DFT results

Formula & Space group & Method & Volume [Å³/atom] \\
\hline
ScCsSe$_{2}$ & R$\bar{3}$m & r2SCAN+rVV10 & 28.7 \\